Computed values

intermetallic Mo2Co3Al (Cmmm), at a pressure of 6 GPa / DFT-PBEsol / volume 11.9 Å³/atom
Al2CuNi2PtTi2 (P-4m2) / DFT-r2SCAN / plasma frequency 3.78 eV / rms Fermi velocity 3.64 ×10⁵ m/s / resistivity times mean free path 13.0 ×10⁻¹⁶ Ω m² / lowest plasma frequency 3.69 eV / highest plasma frequency 3.97 eV / resistivity times mean free path along best axis 12.3 ×10⁻¹⁶ Ω m²
half-Heusler AuMgSn / DFT-r2SCAN / highest mode slope 5.5 cm-1/GPa / highest mode Gruneisen parameter 2.12 / least Gruneisen parameter of modes from 50 cm-1 2.12 / bulk modulus 80 GPa
Gd3NOTe2 (Pnma) / DFT-r2SCAN / volume 24.0 Å³/atom
ClO3PbV (Pnma) / r2SCAN+rVV10 / highest phonon frequency 1012 cm-1 / highest longitudinal phonon frequency at gamma 1012 cm-1 / mean phonon frequency 316 cm-1 / Debye temperature of the mean phonon frequency 607 K / widest phonon gap 198 cm-1 / zero point energy 58.8 meV/atom
cesium gold mercury telluride CsAuHgTe2 (Cmme) / DFT-PBEsol / volume 35.9 Å³/atom
indium tin oxide In4Sn3O12 (P1), O_i defect / r2SCAN with HSE06 band edges / transition level below conduction band (+3/+2) 2.16 eV / transition level above valence band (+2/+1) 0.67 eV / transition level below conduction band (+2/+1) 2.07 eV / transition level above valence band (+1/0) 1.06 eV / transition level below conduction band (+1/0) 1.68 eV
intermetallic ZnTiGa2 (P4/mmm) / DFT-HSE06 (remark: without LO-TO splitting) / highest zone-center phonon frequency 273 cm-1
copper nickel platinum sulfide CuNiPtS4 (Imma) / DFT-r2SCAN / formation energy -0.46 eV/atom
intermetallic Sc4CuAg2Al (R-3m) / DFT-r2SCAN / formation energy -0.31 eV/atom
TaW2CN2 (Amm2) / PET-OMAD-S (machine-learned potential) / lowest optical phonon at the zone centre (negative if imaginary) 126.2 cm⁻¹
AsGaIn2P2 (Imm2) / DFT-HSE06 (remark: doubtful: it includes the strain energy of another functional's geometry) / formation energy -0.38 eV/atom
LaPdAu2Zn2 (Cmmm) / DFT-r2SCAN / interband ε2 (3 eV) 9.8 / interband ε2 (5 eV) 6.8
CaMn2(PO4)2 (C2/c) / r2SCAN+U / net magnetic moment 0.00 μB/atom
Ba4MgTe5 (I4/mmm) / DFT-PBEsol / calculated band gap 1.17 eV
AlCdSSb (Pca2_1) / DFT-HSE06 / calculated least direct gap 1.93 eV / calculated band gap with spin-orbit coupling 1.81 eV
lanthanum manganese palladium antimonide LaMnPdSb2 (P4/nmm) / vdW-DF2 / density of states within about 0.2 eV of the Fermi level 0.601 states/eV per atom / spin polarisation near the Fermi level -32.03 % / largest spin moment on one atom 3.487 μB
ClCs3O14Te2V4 (Pnnm) / r2SCAN+U / electron density of states mass 11 m_e / effective density of conduction states at 300 K 9e+20 per cm³ / distance to the next conduction band of its spin 0.00 eV / hole mass 20 m_e / hole density of states mass 17 m_e / effective density of valence states at 300 K 1.7e+21 per cm³
intermetallic La3Mg7Ag2 (R-3m) / DFT-r2SCAN / mean Bader basin volume (La) 30.7 Å³ / mean Bader basin volume (Mg) 18.2 Å³ / mean Bader basin volume (Ag) 44.7 Å³
Co2Ni3As2, (010) film, about 11 Å thick (on the ordered crystal's own axes) / DFT (LDA) / work function 4.24 eV
C5CuFeN6O (I4mm), under biaxial strain of -2.4% in the (001) plane / DFT-r2SCAN / lowest optical phonon at the zone centre (negative if imaginary) -70.87 cm⁻¹
intermetallic CaMg5In2 (Immm) / DFT-r2SCAN / mean Bader charge (Ca) 1.30 e / mean Bader charge (In) -2.80 e
La2Al3Ge (R-3m) / DFT-r2SCAN / mean Bader charge (La) 1.13 e / mean Bader charge (Al) -0.25 e / mean Bader charge (Ge) -1.51 e
calcium bismuth oxide Ca2BiO4 (Fd-3m), (110) face, a half layer of CaO2 termination above CaBiO2, from the bulk band edges / DFT-HSE06 / surface electron affinity 4.14 eV